| Crystal | Symmetry | Method | Maximum hole effective mass over all directions [mₑ] | Density-of-states mass m_d* for holes [mₑ] | Effective density of states at the valence band edge at room temperature [cm^-3] |
|---|---|---|---|---|---|
| SrCuSb | #194 | HSE06 with spin–orbit coupling | 0.53 | 0.16 | 1.6e+18 |